Computed values

[DFT (r2SCAN)] Cu2Na2O6Te [C2/m, No. 12]: total spin moment per formula unit = 0.00 μB
[DFT (r2SCAN)] Cs3NaAl4O8 [P-1]: total spin moment per formula unit = 0.00 μB
[optB86b-vdW] PuRu2Si2 [Fmmm, No. 69] (remark: not the ground state): total spin moment per formula unit = 0.00 μB
[DFT (r2SCAN)] YIG garnet: total spin moment per formula unit = 5.0 μB
[PBEsol+SOC] Ba3CaFe2Se9 [P3m1] (remark: not the ground state): total spin moment per formula unit = 0.01 μB
[DFT (r2SCAN)] Hf5B2 [C2/m]: total spin moment per formula unit = 0.00 μB
[r2SCAN+rVV10] Cs2Te2 [Immm, No. 71]: total spin moment per formula unit = 0.00 μB
[DFT-PBEsol] Ta4RhFe3 [P4/mmm] (remark: another spin order may be lower): total spin moment per formula unit = 3.40 μB
[DFT-PBEsol] CoIr4Zr5 [P4/mmm, No. 123]: total spin moment per formula unit = 0.49 μB
[DFT (r2SCAN)] PaNp5S6 [C2/m]: total spin moment per formula unit = 0.00 μB
[DFT (r2SCAN)] GdCo3Ni2 [P6/mmm]: total spin moment per formula unit = 12.61 μB
[DFT (r2SCAN)] Cs7GdO5 [P1, No. 1] (remark: the magnetic order is undecided): total spin moment per formula unit = 7.00 μB
[r2SCAN+rVV10] MgCdS2 [P4/mmm]: total spin moment per formula unit = 0.00 μB
[DFT (r2SCAN)] ScWNi [Imma] (remark: another spin order may be lower): total spin moment per formula unit = 0.70 μB
[DFT-PBE] CrErO4 [I41/amd, No. 141] (remark: 4f moments left out): total spin moment per formula unit = 1.00 μB
[DFT (r2SCAN)] Al3Cd2Cu3Se2Te6 [P2, No. 3]: total spin moment per formula unit = 0.00 μB
[DFT (r2SCAN)] B16FeP16Si31 [C2, No. 5]: total spin moment per formula unit = 0.00 μB
[r2SCAN+rVV10] MgTe8Tl4U3 [R-3m, No. 166]: total spin moment per formula unit = 8.0 μB
[rMS-RPBEl] K2O4OsRb [I-4m2, No. 119] (remark: other calculations of this phase find no net moment): total spin moment per formula unit = 1.00 μB
[DFT (r2SCAN)] Hf2N6NbTi3 [P4/mmm, No. 123]: total spin moment per formula unit = 0.00 μB
[DFT (r2SCAN)] K2RuW3O12 [R-3m]: total spin moment per formula unit = 0.00 μB
[HISS] MnNi2Pd [P4/mmm, No. 123]: total spin moment per formula unit = 6.55 μB
[HSE03] Al4CoCu2Pt [P4mm, No. 99] (remark: another spin order may be lower): total spin moment per formula unit = 1.15 μB
[r2SCAN+U] Ba4Co3O7 [I-43m, No. 217]: total spin moment per formula unit = 0.00 μB